Calculated properties

When RhPd₂Pt₂ in #12 is calculated with r²SCAN, the mean Pd-site bond distance (CN = 12) is 2.760 Å.